DFT results

1. K5Na5Ga2O8 [Pmc21, no. 26], temperature: 200: r2SCAN lattice thermal conductivity in its best direction at 200 K by the Boltzmann equation in r2SCAN 1.22 W/(m K), mean lattice thermal conductivity with one isotope of each element at 200 K by the Boltzmann equation in r2SCAN 1.08 W/(m K), share of the heat-carrying phonons' scattering that is by four-phonon collisions at 200 K by the Boltzmann equation in r2SCAN 12 %, free path beyond which half of the heat is carried at 200 K by the Boltzmann equation in r2SCAN 4.0 nm